Calculated properties

[rVV10] Li3PO4 in P-3m1: unit cell volume (Z = 2) = 161.2 Å³
[MACE-MPA-0 (machine-learned potential)] Hf4Mn2Fe3Co3 in C2/m: cell volume V (24 atoms) = 337.4 Å³